formula  space group  system  method  result
HfZrPt2Ga4  No. 38  at 8 GPa  r2SCAN  a-axis lattice constant 6.278 angstrom; lattice constant b 4.183 angstrom; lattice constant c 9.702 angstrom; crystallographic density D_x 12.24 g/cc; mean NN distance 2.555 angstrom; shortest center-to-vertex distance in the Zr coordination polyhedron 2.779 angstrom
HoPd2Ge2  No. 139  -  r2SCAN  average net Bader charge per Ho atom 1.70 e; average net Bader charge per Pd atom -0.62 e; average net Bader charge per Ge atom -0.24 e